crystal; functional; remark; normal stiffness [GPa/nm]
As bilayer (group 64); r²SCAN+rVV10; this method failed a lab check: normal stiffness; 88.7